First-principles data

| Formula | Space group | Functional | Result |
|---|---|---|---|
| Ca3 Se4 Sn1 | P4/mmm | HSE06 | cell volume V (8 atoms) 213.0 Å³ |
| As1 H1 Li2 Sr1 | Cmcm | vdW-DF-cx | unit cell volume (20 atoms) 345.9 Å³ |